First-principles data

orthorhombic AuGdBaSe2S (Cmcm, No. 63) / r2SCAN+rVV10 / mean spins with what they induce (Gd) 7 μB
Ca2Co (I4/mmm) / r2SCAN (remark: With all its spins parallel, the crystal lies 106 meV per spin above this order in r2SCAN, which is far more than in the model. So its spins don't follow the model, and none of these values can be relied on) / mean spins with what they induce (Co) 0.99 μB